monoclinic RuPN (space group Cm); GGA-PBEsol; cell volume per atom: 11.3 Å^3/atom
hexagonal PdAu3Cu2In3 (space group P-62m); r2SCAN meta-GGA; DOS near EF (about ±0.4 eV): 0.330 states/eV per atom
trigonal Sn2Se3Te (space group P3m1); r2SCAN+D3(BJ); wavenumber of the lowest-lying optical phonon at the Brillouin zone centre (negative if imaginary): 21.38 cm^-1
BaBiCoO4 (space group P-1); r2SCAN+U; electron density-of-states effective mass: 18 m_e; effective conduction band density of states (300 K): 1.9e+21 per cm³; E(next same-spin CB) − E(lowest CB): 0.00 eV; mh*: 21 m_e; valence-band density-of-states effective mass: 12 m_e; effective valence band density of states (300 K): 1.1e+21 per cm³